Calculations on the lithium beryllium phosphide LiBeP (space group P4/nmm) with r²SCAN+rVV10 yield a net magnetic moment μ of 0.0 μ_B/atom.
With r2SCAN, we obtain for Cs4Rb3Ni2F11 (space group I4/mmm) an average volume per atom of 20 Å³ per atom.
Calculations on Li3Al2 (space group R-3m) with PBE yield a DOS within ~0.2 eV of EF of 0.193 states/eV per atom.
With r2SCAN, we obtain for the thorium nickel carbide Th₂NiC₂ (space group I4/mmm) a lowest Drude plasma frequency in any crystal direction of 2.21 eV, a maximum plasma frequency over all directions of 2.77 eV, an rms Fermi velocity of 3.89 10⁵ m/s, a resistivity–mean free path product of 35.4 10⁻¹⁶ Ω m², a minimum ρλ over the transport axes of 27.3 10⁻¹⁶ Ω m² and a resistivity scaling figure of merit ρ0 × λ (worst axis) of 41.5 10⁻¹⁶ Ω m².